## GaAsSb (Sb content 68.75%)/InAlAs (In content 56.25%) heterostructure, coherently strained to (110)-oriented InP
HSE06 with spin–orbit coupling results
conduction-band edge of In<sub>0.5625</sub>Al<sub>0.4375</sub>As above that of GaAs<sub>0.3125</sub>Sb<sub>0.6875</sub>: -0.205 eV
valence-band edge of GaAs<sub>0.3125</sub>Sb<sub>0.6875</sub> above that of In<sub>0.5625</sub>Al<sub>0.4375</sub>As: 0.811 eV
calculated energy gap of GaAs<sub>0.3125</sub>Sb<sub>0.6875</sub>: 0.693 eV
calculated energy gap of In<sub>0.5625</sub>Al<sub>0.4375</sub>As: 1.299 eV

## SrZr<sub>0.75</sub>Ti<sub>0.25</sub>O<sub>3</sub>/lead hafnate heterostructure, coherently strained to (001)-oriented SrZr<sub>0.75</sub>Ti<sub>0.25</sub>O<sub>3</sub>
a dielectric-dependent hybrid with spin–orbit coupling results
remark: this method failed a lab check: barrier for electrons
conduction-band edge of PbHfO<sub>3</sub> above that of SrZr<sub>0.75</sub>Ti<sub>0.25</sub>O<sub>3</sub>: -0.122 eV